Rh2NiSn (I4/mmm)
functional: r2SCAN meta-GGA
plasma frequency: 5.03 eV
rms Fermi velocity: 4.81 ×10⁵ m/s
resistivity times mean free path: 12.4 ×10⁻¹⁶ Ω m²
lowest plasma frequency: 4.39 eV
highest plasma frequency: 6.12 eV
resistivity times mean free path along best axis: 9.32 ×10⁻¹⁶ Ω m²